Calculated properties

RbAlP (C2/m, No. 12) by r2SCAN meta-GGA => cell volume 310.6 Å³, number of formula units Z 4, volume per atom 25.89 Å³
jacobsite (MnFe2O4) by PBE0 => conventional cell volume (Z = 8) 616.0 Å³
La6MnGe2S14 (P3, No. 143) by r2SCAN meta-GGA => conventional cell volume 546.5 Å³, number of formula units Z 1
Zr3Si (Pm-3n) by r2SCAN meta-GGA => cell volume V (8 atoms) 160.6 Å³
In2TiFCl4 (P4/mmm, No. 123) by HSE06 hybrid DFT => volume of the conventional unit cell (Z = 1) 225.4 Å³
CuPt-ordered In0.5Ga0.5P by r2SCAN meta-GGA => volume of the unit cell (hexagonal axes, 12 atoms) 275.4 Å³
Sc4Sb2AsS (P2/m, No. 10) by r2SCAN meta-GGA => cell volume (Z = 1) 177.1 Å³
rutile TiO2 (P42/mnm) by r²SCAN+U => unit-cell volume (6 atoms) 62.70 Å³